{"compound": "HgSnS₃", "space_group": "C222₁", "method": "r²SCAN", "cell volume [Å³]": 546.2, "number of formula units Z": 4, "volume per atom [Å³]": 27.31}
{"compound": "Ga3AlSe4", "space_group": "P3m1", "method": "r²SCAN", "cell volume (8 atoms) [Å³]": 205.9, "volume per atom [Å³]": 25.74}
{"compound": "Ag₄Te₅Se₃", "space_group": "P3̄m1", "method": "r2SCAN+rVV10", "cell volume [Å³]": 291.5, "number of formula units Z": 1}
{"compound": "ZnSiO₃ ilmenite", "method": "PBEsol+D3(BJ)", "cell volume (hexagonal axes) [Å³]": 266.2, "number of formula units Z": 6}
{"compound": "MgSiP₂", "space_group": "Pna2₁", "method": "PET-MAD-S 1.6 (machine-learned potential)", "cell volume (16 atoms) [Å³]": 337.3}
{"compound": "merenskyite (PdTe₂)", "method": "GGA-PBEsol", "cell volume (Z = 1) [Å³]": 71.67}
{"compound": "GeSiCSn", "space_group": "Pmm2", "method": "PET-OMAD-S (machine-learned potential)", "cell volume (4 atoms) [Å³]": 72.53}
{"compound": "SrGeV₂O₈", "space_group": "P3̄", "method": "GGA-PBEsol", "cell volume [Å³]": 164.9, "number of formula units Z": 1, "volume per atom [Å³]": 13.74}
{"compound": "SrGaB₂S₆", "space_group": "R3̄", "method": "r²SCAN", "cell volume (hexagonal axes, Z = 3) [Å³]": 645.7}
{"compound": "Pd₁₂Sn₃Sb", "space_group": "Pmm2", "method": "r²SCAN", "cell volume [Å³]": 257.7, "number of atoms in the cell": 16}
{"compound": "NbW₄Mo₅", "space_group": "P4/mmm", "method": "r2SCAN+rVV10", "cell volume (Z = 1) [Å³]": 158.2, "volume per atom [Å³]": 15.82}
{"compound": "Cd₂ZnTe₃", "space_group": "C2", "method": "DFT-LDA", "cell volume [Å³]": 750.3, "number of formula units Z": 4, "volume per atom [Å³]": 31.26}
{"compound": "Cr₇Ir", "space_group": "I4/mmm", "method": "r²SCAN", "remark": "doubtful", "cell volume (16 atoms) [Å³]": 212.2}
{"compound": "C16H17ClN2O4", "space_group": "P-1", "method": "r2SCAN+rVV10", "cell volume [Å³]": 748.8, "number of atoms in the cell": 80}
{"compound": "Mg4Sc3Ag", "space_group": "P4/mmm", "method": "GGA-PBEsol", "cell volume (8 atoms) [Å³]": 170.7}
{"compound": "Ca₂CdH₆", "space_group": "Fm3̄m", "method": "PET-OMAD-S (machine-learned potential)", "cell volume [Å³]": 386.6, "number of atoms in the cell": 36}
{"compound": "AlPO₃Se", "space_group": "P1", "method": "SevenNet-l3i5 (machine-learned potential)", "cell volume [Å³]": 113.1, "number of formula units Z": 1}
{"compound": "wurtzite CdO", "method": "GGA-PBEsol", "cell volume (Z = 2) [Å³]": 64.89, "volume per atom [Å³]": 16.22}
{"compound": "Pr₂(CN₂)₃", "space_group": "C2/m", "method": "r²SCAN", "cell volume [Å³]": 318.6, "number of formula units Z": 2}
{"compound": "Zr₂IrPtSi₂", "space_group": "Pmn2₁", "method": "r²SCAN", "cell volume (12 atoms) [Å³]": 194.0, "volume per atom [Å³]": 16.17}
{"compound": "Zn₄TeSe₃", "space_group": "R3̄m", "method": "PET-MAD-S 1.6+D3(BJ) (machine-learned potential)", "cell volume (hexagonal axes) [Å³]": 1137, "number of formula units Z": 6}
{"compound": "L12 AuAg₃", "method": "EAM (force field)", "cell volume (4 atoms) [Å³]": 67.25}
{"compound": "Mn₂Pd₄InBi", "space_group": "R3̄m", "method": "MACE-MPA-0 (machine-learned potential)", "cell volume (hexagonal axes) [Å³]": 417.6, "number of formula units Z": 3, "volume per atom [Å³]": 17.40}
{"compound": "Ca2PdH4", "space_group": "I4/mmm", "method": "HSEsol", "cell volume [Å³]": 169.4, "number of atoms in the cell": 14}